DFT results

DFT (r2SCAN) predicts that NpP (space group P63/mmc) (remark: doubtful: it relaxed to a cell whose proportions differ from the given one's by over 8%) has a unit cell volume of 100.6 Å³ and a number of atoms in the cell of 4. DFT (r2SCAN) predicts that SnCdCu2Te2S2 (space group Fmm2, No. 42) has a unit cell volume (32 atoms) of 814.1 Å³. DFT (PBEsol) gives Ge2SnSiO8 (space group Pmmm, No. 47) a unit cell volume of 116.9 Å³ and a number of atoms in the cell of 12. DFT (r2SCAN) gives NiPt2Sc (space group Cmmm, No. 65) a unit cell volume (Z = 2) of 118.0 Å³. rev-vdW-DF2 predicts that MoW3Se8 (space group P-6m2, No. 187) has a unit cell volume of 247.5 Å³ and a number of formula units Z of 1. DFT (r2SCAN) gives ReZr3Hf3Sb2 (space group P-62m, No. 189) a unit cell volume (Z = 1) of 194.8 Å³. MACE-MPA-0 (machine-learned potential) gives Ni3MnSc2 (space group Cmmm, No. 65) a unit cell volume (12 atoms) of 173.8 Å³ and a volume per atom of 14.48 Å³. DFT (PBEsol) predicts that monoclinic calcium dicarbide-II has a unit cell volume of 187.2 Å³ and a number of formula units Z of 4. DFT (r2SCAN) gives Sc4AsTe3 (space group Cmmm, No. 65) a unit cell volume of 389.1 Å³ and a number of atoms in the cell of 16. PBE+U gives Cr4CaSr3O12 (space group Pm, No. 6) a unit cell volume (20 atoms) of 230.0 Å³ and a volume per atom of 11.50 Å³. HISS gives NbMoTi2C4 (space group P4mm, No. 99) a unit cell volume (8 atoms) of 81.34 Å³. hybrid DFT (HSE06) gives Fe2Pt3Pd2 (space group C2/m) a unit cell volume of 205.4 Å³ and a number of formula units Z of 2. DFT (PBE) gives Sc2PbZrO6 (space group Pmn21) a unit cell volume (Z = 2) of 256.7 Å³. PET-OMat-S (machine-learned potential) predicts that Ag4V (space group C2/m, No. 12) has a unit cell volume (10 atoms) of 173.6 Å³. WC gives HfSiO4 (space group P-6m2) (remark: doubtful: the pseudopotential, basis or grid may have caused an error) a unit cell volume (Z = 2) of 279.7 Å³. DFT (r2SCAN) gives Hf4AlC3 (space group P63/mmc) a unit cell volume of 232.2 Å³ and a number of atoms in the cell of 16. PET-OMat-S (machine-learned potential) predicts that MnNb3Se6 (space group P6322, No. 182) has a unit cell volume of 418.8 Å³ and a number of formula units Z of 2. PET-OMat-S (machine-learned potential) predicts that Nb2HfCN2 (space group Immm, No. 71) has a unit cell volume (Z = 2) of 137.7 Å³. SevenNet-0 (machine-learned potential) predicts that Sr2RuZnO6 (space group I4/m) has a unit cell volume of 253.2 Å³ and a number of atoms in the cell of 20. PET-OMAD-S (machine-learned potential) predicts that W3Ta (space group Immm, No. 71) has a unit cell volume of 129.0 Å³ and a number of atoms in the cell of 8. DFT (r2SCAN) gives Zn5CuNi6 (space group Immm, No. 71) a unit cell volume of 274.6 Å³ and a number of atoms in the cell of 24. r2SCAN+D3(BJ) gives SnSSe (space group Ima2) a unit cell volume (12 atoms) of 374.9 Å³ and a volume per atom of 31.24 Å³. DFT (PBE) predicts that Sn4Ni3Co (space group P2/m, No. 10) has a unit cell volume of 141.5 Å³, a number of atoms in the cell of 8 and a volume per atom of 17.68 Å³. r2SCANh predicts that Mg23PbN16 (space group P1, No. 1) has a unit cell volume of 500.4 Å³ and a number of atoms in the cell of 40.